According to r2SCAN, tetragonal BaMnCoP2 (P4/mmm) (remark: the magnetic order is undecided) has a magnetic moment per formula unit of 0.00 μB.
At the r2SCAN level, MoCo3Ni3 (P63/mmc) shows a magnetic moment per formula unit of 6.69 μB.
According to r2SCAN, monoclinic La2Sc3O7 (C2/m) has a magnetic moment per formula unit of 0.00 μB.
At the PBEsol level, orthorhombic Cu3MnSe2S2 (Cmm2) (remark: other calculations of this phase find no net moment) shows a magnetic moment per formula unit of 2.0 μB.